DFT results

When Zn_Y in cubic Y2O3 [Ia-3, #206] is calculated with HSE06 (remark: some electrons of Zn_Y(-3) may be the host's own), the metastable (3-/2-) defect level above the top of the valence band is 5.13 eV and the metastable (3-/2-) defect level below the bottom of the conduction band is 0.52 eV.
We ran HSE06 on the V_S–V_S pair in cubic ZnS and found that its metastable (0/+) defect level above the top of the valence band is 1.19 eV, its metastable (0/+) defect level below the bottom of the conduction band is 2.18 eV, its metastable (-/0) defect level above the top of the valence band is 2.92 eV, its metastable (-/0) defect level below the bottom of the conduction band is 0.45 eV, its metastable (2-/-) defect level above the top of the valence band is 2.83 eV and its metastable (2-/-) defect level below the bottom of the conduction band is 0.54 eV.
When the H_i–V_O pair in rutile (TiO2) is calculated with HSE06 (remark: sensitive to the host's soft mode; the atom fills the vacancy), the metastable (+/2+) defect level above the top of the valence band is 2.31 eV and the metastable (+/2+) defect level below the bottom of the conduction band is 1.07 eV.
We ran r²SCAN on the V_As–O_As pair in ZB GaAs (remark: O_As–v_As(-2) can rearrange into a lower defect; the host may rearrange around O_As–v_As(-2); O_As–v_As can rearrange into a lower defect) and found that its metastable (2-/-) defect level above the top of the valence band is 0.86 eV.
We ran HSE06 on the Mg_Zr–Ca_Zr pair in baddeleyite (ZrO2) and found that its metastable (4-/3-) defect level above the top of the valence band is 1.79 eV and its metastable (4-/3-) defect level below the bottom of the conduction band is 3.42 eV.
We ran HSE06 on the Sc_Hf–Al_Zr pair in ordered Hf0.5Zr0.5O2 [Pc, #7] (ordered alloy) (remark: Al_Zr–Sc_Hf can rearrange into a lower defect) and found that its metastable (2-/-) defect level above the top of the valence band is 1.29 eV and its metastable (2-/-) defect level below the bottom of the conduction band is 4.29 eV.
When the Hf_Al–C_Al pair in sapphire (Al2O3) is calculated with HSE06 (remark: C_Al–Hf_Al(-2) has rearranged away from the named sites), the metastable (2-/-) defect level above the top of the valence band is 5.83 eV and the metastable (2-/-) defect level below the bottom of the conduction band is 2.27 eV.
When the O_N–Al_Si pair in sinoite (Si2N2O) is calculated with HSE06, the metastable (-/0) defect level above the top of the valence band is 6.06 eV and the metastable (-/0) defect level below the bottom of the conduction band is 0.55 eV.
When a vacancy of O next to interstitial H in alpha-quartz SiO2 [P3221] is calculated with r²SCAN, the metastable (0/+) defect level above the top of the valence band is 4.25 eV and the metastable (-/0) defect level above the top of the valence band is 4.40 eV.
We ran r²SCAN on the Mg_B–C_B pair in hexagonal BN (remark: C_B–Mg_B(-2) has rearranged away from the named sites) and found that its metastable (2-/-) defect level above the top of the valence band is 4.22 eV.
When the Y_Hf–Lu_Hf pair in baddeleyite-type HfO2 is calculated with r²SCAN, the metastable (-/0) defect level above the top of the valence band is 0.31 eV and the metastable (2-/-) defect level above the top of the valence band is 0.25 eV.
We ran HSE06 on Sc vacancy in cubic Sc2O3 [Ia-3] and found that its metastable (-/0) defect level above the top of the valence band is 2.01 eV, its metastable (-/0) defect level below the bottom of the conduction band is 3.69 eV, its metastable (2-/-) defect level above the top of the valence band is 1.84 eV, its metastable (2-/-) defect level below the bottom of the conduction band is 3.85 eV, its metastable (3-/2-) defect level above the top of the valence band is 1.47 eV and its metastable (3-/2-) defect level below the bottom of the conduction band is 4.23 eV.
When the Ge_Si–Al_Si pair in β-Si3N4 is calculated with HSE06 (remark: Al_Si–Ge_Si(-3) has rearranged away from the named sites; some electrons of Al_Si–Ge_Si(-3) may be the host's own), the metastable (3-/2-) defect level above the top of the valence band is 4.02 eV and the metastable (3-/2-) defect level below the bottom of the conduction band is 1.75 eV.
We ran HSE06 on O on N's site next to a vacancy of N in wurtzite GaN [P63mc] and found that its metastable (3+/4+) defect level above the top of the valence band is 0.12 eV and its metastable (3+/4+) defect level below the bottom of the conduction band is 3.08 eV.
We ran HSE06 on the Si_C–Si_C pair in diamond (C) and found that its metastable (2-/-) defect level above the top of the valence band is 3.77 eV and its metastable (2-/-) defect level below the bottom of the conduction band is 1.54 eV.
We ran r²SCAN on S on C's site next to interstitial O in 4H-SiC [P63mc] and found that its metastable (0/+) defect level above the top of the valence band is 0.22 eV.